DFT results

[DFT-PBEsol] MnH2 [Pbcn], fixed MgH2 cell: mean nearest-neighbour distance = 1.842 Å, mean distance between the manganese site and the 6 closest atoms = 1.917 Å
[DFT-PBEsol] YAgSe2 [P3m1], on the lattice of YAgS2: mean nearest-neighbour distance = 2.530 Å, average distance from the Se site to the atoms in its nearest-neighbour shell = 2.651 Å
[DFT-HSE06] Cs2NiBi2 [Cmcm], fixed Cs2PdBi2 cell: mean nearest-neighbour distance = 3.054 Å, mean distance between the nickel site and the 4 closest atoms = 2.645 Å
[DFT-HSE06] CN [Pnnm], -4.5% (010) biaxial strain, out-of-plane dimension fixed: mean nearest-neighbour distance = 1.377 Å, shortest C–neighbor distance in the first coordination shell = 1.377 Å, largest C–ligand distance in the first coordination shell = 1.555 Å
[DFT-r2SCAN] ScCu2GaO4 [P-3m1], +2.25% (0001) biaxial strain, out-of-plane dimension fixed: mean nearest-neighbour distance = 1.911 Å, shortest O–neighbor distance in the first coordination shell = 1.845 Å, largest O–ligand distance in the first coordination shell = 2.065 Å
[DFT-r2SCAN] alpha-VIr [Cmmm], +2.4% axial strain along [010] at fixed cross-section: mean nearest-neighbour distance = 2.505 Å, shortest Ir–neighbor distance in the first coordination shell = 2.667 Å, largest Ir–ligand distance in the first coordination shell = 3.000 Å
[DFT-PBEsol] CaMnNiP2 [I-4m2], (100) slab, t_film = 5.7 Å: mean nearest-neighbour distance = 2.345 Å, slab thickness d between the centres of the outermost atoms = 3.994 Å, min. internuclear distance = 2.138 Å
[DFT-r2SCAN] RhSi2 [Fm-3m], fixed RhGe2 cell: mean nearest-neighbour distance = 2.549 Å, mean distance between the silicon site and the 4 closest atoms = 2.549 Å
[DFT-r2SCAN] VO2 [Pa-3], fixed SnO2 cell: mean nearest-neighbour distance = 2.087 Å, mean distance between the vanadium site and the 6 closest atoms = 2.087 Å
[DFT-r2SCAN] BaPtIrSi2 [I-4m2], on the lattice of BaPtIrGe2: mean nearest-neighbour distance = 2.636 Å, mean distance between the silicon site and the 4 closest atoms = 2.416 Å
[DFT-PBEsol] Ru2CoNi [P-6m2], (11-20) slab, t_film = 5.2 Å: mean nearest-neighbour distance = 2.436 Å, slab thickness d between the centres of the outermost atoms = 3.760 Å, min. internuclear distance = 2.413 Å
[DFT-r2SCAN] Mo3CoNi2Si3 [P3m1], fixed Nb3CoNi2Si3 cell: mean nearest-neighbour distance = 2.395 Å, average distance from the Mo site to the atoms in its nearest-neighbour shell = 2.653 Å
[DFT-r2SCAN] VWRhPt [Pmmm], +3% shear strain between [100] and [001]: mean nearest-neighbour distance = 2.685 Å, shortest Pt–neighbor distance in the first coordination shell = 2.685 Å, largest Pt–ligand distance in the first coordination shell = 2.767 Å
[DFT-r2SCAN] Ag2InSbSe4 [I-4m2], +1% (001) biaxial strain, out-of-plane dimension fixed: mean nearest-neighbour distance = 2.830 Å, shortest Ag–neighbor distance in the first coordination shell = 2.856 Å, largest Ag–ligand distance in the first coordination shell = 2.990 Å
[DFT-r2SCAN] RhPd [I4_1/amd], +3% axial strain along [001] at fixed cross-section: mean nearest-neighbour distance = 2.726 Å, shortest Pd–neighbor distance in the first coordination shell = 2.726 Å, largest Pd–ligand distance in the first coordination shell = 2.768 Å
[DFT-PBEsol] Fe3Co2Ni [P4mm], (110) surface, 5.2 Å film: mean nearest-neighbour distance = 2.421 Å, slab thickness d between the centres of the outermost atoms = 3.592 Å, min. internuclear distance = 2.380 Å
[DFT-PBEsol] FeRh2S4 [P-1], fixed FeRh2Se4 cell: mean nearest-neighbour distance = 2.394 Å, average distance from the S site to the atoms in its nearest-neighbour shell = 2.445 Å
[DFT-HSE06] LiSb3O4F2 [Amm2]: mean nearest-neighbour distance = 2.115 Å, unit cell dimension a = 5.164 Å, lattice constant b = 5.170 Å
[DFT-r2SCAN] Rh4Co [R-3m], (11-20) surface, 5.3 Å film: mean nearest-neighbour distance = 2.503 Å, slab thickness d between the centres of the outermost atoms = 3.889 Å, min. internuclear distance = 2.359 Å
[DFT-PBEsol] UFeAs2 [P4/nmm], (100) slab, t_film = 5.9 Å: mean nearest-neighbour distance = 2.519 Å, slab thickness d between the centres of the outermost atoms = 4.217 Å, min. internuclear distance = 2.284 Å
[DFT-r2SCAN] kotulskite (PdTe) [P63/mmc], -2.25% uniaxial strain along [0001], other dimensions held: mean nearest-neighbour distance = 2.793 Å, shortest Pd–neighbor distance in the first coordination shell = 2.793 Å, largest Pd–ligand distance in the first coordination shell = 2.803 Å
[DFT-r2SCAN] wolframite InTaO4, [100], [010] shear strain component = +2.25%: mean nearest-neighbour distance = 1.959 Å, shortest In–neighbor distance in the first coordination shell = 2.116 Å, largest In–ligand distance in the first coordination shell = 2.264 Å
[DFT-r2SCAN] Sr2ScNbO6 [R-3], fixed Sr2ScBiO6 cell: mean nearest-neighbour distance = 2.146 Å, mean distance between the niobium site and the 6 closest atoms = 2.012 Å
[DFT-r2SCAN] B2 NiMn [Pm-3m], +4.5% axial strain along [111] at fixed cross-section: mean nearest-neighbour distance = 2.544 Å, shortest Mn–neighbor distance in the first coordination shell = 2.544 Å, largest Mn–ligand distance in the first coordination shell = 2.645 Å